DFT results

1. RbAuS2 (Pmmm): r2SCAN net moment per formula unit 0.00 μB
2. TaOI2 (C2/m): PBE magnetic moment 0.00 μB/formula unit
3. KAs4O6Cl (Fmm2): vdW-DF3-opt2 magnetic moment per formula unit 0.00 μB
4. Sn3GeS8 (P2/m): r2SCAN+rVV10 magnetic moment per formula unit 0.00 μB